{"formula": "c-boron monoarsenide", "case": "at 3 GPa", "measured": "BAs (cubic, F-43m) at ambient pressure: Poisson's ratio 0.22; BAs (zincblende, F-43m) at ambient pressure: Debye temperature 800 K", "xc": "PBE", "νH": 0.155, "polycrystalline longitudinal elastic wave velocity vl [km/s]": 7.795, "polycrystalline transverse sound velocity [km/s]": 4.979, "Debye temperature ΘD from the average sound velocity [K]": 681.4}